HSE06+D3 run on Pb16O15Te (Cm, #8) finished: volume = 20.0 Å³/atom
r2SCAN run on NiRu2IrAl4 (R-3m, #166) finished: volume = 12.9 Å³/atom
r²SCAN+U run on LiWF5 (C2/c, #15) finished: volume = 14.0 Å³/atom
LDA run on Ta2VFe3 (R-3m, #166), +4.5% isotropic strain within the (0001) plane finished: volume = 13.1 Å³/atom
r2SCAN run on Zr2Pt2Cu2InAl (P-4m2, #115) finished: volume = 16.6 Å³/atom
HSE06 run on Sn4Pb2SiC (I-4, #82) finished: volume = 28.1 Å³/atom
PET-OMat-S (machine-learned potential) run on TiNbGaAl (Pmmm, #47) finished: volume = 16.3 Å³/atom
r2SCAN run on Ti12Zn3Sn (Pmmm) finished: volume = 16.5 Å³/atom